First-principles data

r²SCAN+rVV10, for the best-conducting or the mean polarisation predicts that the hafnium titanium carbide Hf2Ti2C3 (space group No. 12) (remark: above a zero of ε1 at 1.46 eV that is too damped to count) has a lowest plasmon energy for the most conductive or the average polarisation of 19.25 eV. r²SCAN+rVV10, for the best-conducting or the mean polarisation gives AsTe (space group Fm-3m) a lowest plasmon energy for the most conductive or the average polarisation of 5.93 eV.